{"formula": "Sc2Al3SiGe", "sg": "P-1", "case": "+1.5% biaxial strain in the (001) plane", "xc": "PET-OMat-S (machine-learned potential)", "volume [Å3/atom]": 18}
{"formula": "SmHoMn2Fe2Ge2C2", "sg": "Cm", "xc": "DFT (r2SCAN)", "volume [Å3/atom]": 15}
{"formula": "Ca₄Au₅Zn₂", "sg": "P2/m, No. 10", "xc": "DFT (r2SCAN)", "volume [Å3/atom]": 23}
{"formula": "Zr₄Zn₂O", "sg": "Fd3̄m, No. 227", "xc": "DFT (r2SCAN)", "volume [Å3/atom]": 17}
{"formula": "CaY3Bi4", "sg": "P2/c", "xc": "r²SCAN+rVV10", "volume [Å3/atom]": 32}
{"formula": "Ti₂RuNiBi₂", "sg": "I4̄2d, No. 122", "case": "biaxially strained by +1.6% in the (001) plane", "xc": "r²SCAN+SOC", "volume [Å3/atom]": 20}
{"formula": "Na3MoO4(IO3)", "sg": "P-1", "xc": "DFT (r2SCAN)", "volume [Å3/atom]": 15}
{"formula": "KTl2HoCl6", "sg": "R-3", "xc": "r²SCAN+rVV10", "volume [Å3/atom]": 31}